{"formula": "zincblende gallium phosphide", "case": "diffusion of interstitial Au, q=-1", "xc": "HSE06", "activation energy for 3D migration [eV]": 1.21}